compound & functional & remark & result \\
\hline
InSe on MoO3 & r2SCAN+rVV10 with HSE06 band edges & unreliable, as it has next to no gap; this method failed a lab check: barrier for holes & valence band lineup (MoO$_3$ measured from InSe) -2.327 eV \\
1L-PtSTe/1L-MoTe$_2$ & r2SCAN+rVV10 with HSE06 band edges & this method failed a lab check: barrier for holes & valence band lineup (MoTe$_2$ measured from PtSTe) -0.089 eV \\